First-principles data

[r²SCAN] amorphous Sr47Si26Al20Y7 oxide (remark: a learned potential made the glass): calculated gap with tail states = 3.989 eV
[r²SCAN] a-Y15.8Si13.6Al4.8Ti2.6O63.2 (remark: a learned potential made the glass): calculated gap with tail states = 3.842 eV
[HSE] a-Si31.7Al3Ti2.2O44.8N18.3 (remark: a learned potential made the glass): calculated gap with tail states = 3.375 eV
[HSE] a-Si25.1Al14.1O39.5N21.3 (remark: a learned potential made the glass): calculated gap with tail states = 4.783 eV
[HSE] a-La20.1Si10.6Al7.2O62.1 (remark: a learned potential made the glass): calculated gap with tail states = 5.414 eV